DFT results

PET-OMat-S (machine-learned potential) gives V2Au in Fmmm a unit-cell volume (12 atoms) of 178.9 Å³. r2SCAN+U gives Bi2CoPtO8 (bismuth cobalt platinum oxide) in No. 65 a unit-cell volume of 293.0 Å³ and a number of atoms in the cell of 24. DFT-r2SCAN gives SrCu4Sn2 intermetallic in No. 140 a unit-cell volume (28 atoms) of 518.0 Å³ and a volume per atom of 18.50 Å³. SevenNet-0 (machine-learned potential) predicts that AsO5Ta in No. 129 has a unit-cell volume of 186.3 Å³ and a number of atoms in the cell of 14. MS-PBEl gives CaO6PbSrZr in No. 146 a unit-cell volume (hexagonal axes, Z = 3) of 434.4 Å³ and a volume per atom of 14.48 Å³. DFT-PBEsol predicts that MgZn5O6 (magnesium zinc oxide) in No. 156 has a unit-cell volume (Z = 1) of 141.6 Å³ and a volume per atom of 11.80 Å³. DFT-r2SCAN predicts that CuAlSnSe4 (copper aluminum tin selenide) in No. 74 has a unit-cell volume (28 atoms) of 624.9 Å³. SevenNet-l3i5 (machine-learned potential) gives V2Pd5Rh intermetallic in No. 139 a unit-cell volume of 235.0 Å³, a number of atoms in the cell of 16 and a volume per atom of 14.69 Å³. RPBE predicts that argyrodite-type Ag8S6Si in No. 33 (remark: it relaxed far from the starting structure) has a unit-cell volume (Z = 4) of 1318 Å³ and a volume per atom of 21.97 Å³. DFT-PBE predicts that Ba2GdTaSe6 in P21/c has a unit-cell volume (20 atoms) of 590.0 Å³ and a volume per atom of 29.50 Å³. optB88-vdW gives PtSeTa2Te5 in No. 8 a unit-cell volume (Z = 2) of 507.9 Å³. PET-OMat-S (machine-learned potential) gives CNNbTa in No. 166 a unit-cell volume (hexagonal axes) of 269.5 Å³ and a number of atoms in the cell of 24.